r²SCAN+rVV10 gives tetragonal FePt(101) grown on tetragonal WSi2(110) a work of interfacial separation of 3.99 J m-2, a minimum interfacial distance of 2.57 Å and a work function of FePt minus that of WSi2 of 0.51 eV.
r²SCAN+rVV10 predicts that Ac3 Cs3 Se8 U1 (R-3m, rhombohedral) has an energy above the convex hull of 33 meV atom⁻¹, an energy of cohesion of 4.74 eV atom⁻¹ and a density ρ of 5.46 g/cc.
r2SCAN gives the (100) Ca5 O1 Sn3 surface (I4/mcm, tetragonal) an E_surf of 0.7 J m-2.
HSE06 with spin–orbit coupling gives holes in BaBi2F8 (C2/m) a maximum S²σ/τ at 300 K of 10 ×10¹⁰ W/(m K² s), a maximum S²σ/τ at 600 K of 20 ×10¹⁰ W/(m K² s) and a maximum S²σ/τ at 900 K of 26 ×10¹⁰ W/(m K² s).
r²SCAN with spin–orbit coupling predicts that Cr1 La1 O6 Po1 (P-31c, trigonal) has a μ_orb of Cr (spins ∥ [120]) of -0.032 μB.
optB88-vdW gives the (100) Ir2 Pt1 surface (I4/mmm, tetragonal) (6.8 Å film) a workfunction of 5.3 eV.
r2SCAN predicts that S22 Tm15 (C2/m, monoclinic) has an imaginary dielectric function ε2 (interband only) at 0.5 eV of 1.9, an imaginary dielectric function ε2 (interband only) at 0.75 eV of 2.2, an imaginary dielectric function ε2 (interband only) at 1 eV of 0.80, an imaginary dielectric function ε2 (interband only) at 1.25 eV of 0.58, an imaginary dielectric function ε2 (interband only) at 1.5 eV of 0.64 and an imaginary dielectric function ε2 (interband only) at 2 eV of 0.17.
r2SCAN predicts that Mn1 Zr5 (Cmmm, orthorhombic) has an imaginary dielectric function ε2 (interband only) at 0.5 eV of 77, an imaginary dielectric function ε2 (interband only) at 0.75 eV of 49, an imaginary dielectric function ε2 (interband only) at 1 eV of 36, an imaginary dielectric function ε2 (interband only) at 1.25 eV of 35, an imaginary dielectric function ε2 (interband only) at 1.5 eV of 31 and an imaginary dielectric function ε2 (interband only) at 2 eV of 27.
r2SCAN predicts that NaSiBO4 (P63) has a Si 3p orbital occupancy per atom of 1.0, an occupied Si 3p band center relative to the valence band maximum of -4.76 eV, a B 2p orbital occupancy per atom of 1.1, an occupied B 2p band center relative to the valence band maximum of -5.76 eV, an O 2p orbital occupancy per atom of 5.1 and an occupied O 2p band center relative to the valence band maximum of -2.90 eV.
r2SCAN predicts that Ni1 Pd3 Si4 (P21/m, monoclinic) has a mean Bader basin volume V_Bader of Ni of 12.2 Å3, a mean Bader basin volume V_Bader of Pd of 16.8 Å3 and a mean Bader basin volume V_Bader of Si of 12.5 Å3.
the Wannier-Mott model (on r²SCAN's masses and permittivity) gives BaTiWO6 (Pmc21) an excitonic binding energy EB from the Mott–Wannier model of 0.305 eV and a Wannier exciton Bohr radius aX of 4.5 Å.
r2SCAN predicts that Ge1 In1 Sr1 (Pnma, orthorhombic) has an intraband plasma frequency of 3.07 eV, a r.m.s. Fermi speed of 6.05 ×10⁵ m/s, a figure of merit ρ0λ of 34.9 ×10⁻¹⁶ Ω m², a smallest principal plasma frequency of 1.90 eV, a largest principal plasma frequency of 4.03 eV and a resistivity × MFP along the best axis of 23.3 ×10⁻¹⁶ Ω m².